Simulation summary

According to r2SCAN+rVV10, C$_{12}$H$_8$CuN$_4$O$_2$ [P2$_1$, monoclinic] has an electron mass within layers of 16 m_e, an electron density of states mass of 4.1 m_e, an effective density of conduction states at 300 K of 2.1e+20 per cm³, a distance to the next conduction band of its spin of 0.00 eV, a distance to the conduction bottom of the other spin of 1.10 eV and a hole mass of 12 m_e.
At the r2SCAN+rVV10 level, NaCeBr4 [C2/m] shows an electron mass within layers of 17 m_e, an electron density of states mass of 18 m_e, an effective density of conduction states at 300 K of 2e+21 per cm³, a distance to the next conduction band of its spin of 0.04 eV, a distance to the conduction bottom of the other spin of 0.79 eV and a hole density of states mass of 22 m_e.
According to r2SCAN+rVV10, TcSO$_6$F [P2$_1$/c, monoclinic] has an electron mass within layers of 15 m_e, an electron density of states mass of 18 m_e, an effective density of conduction states at 300 K of 1.9e+21 per cm³, a distance to the next conduction band of 0.00 eV, a hole mass of 9.9 m_e and a hole mass within layers of 7.0 m_e.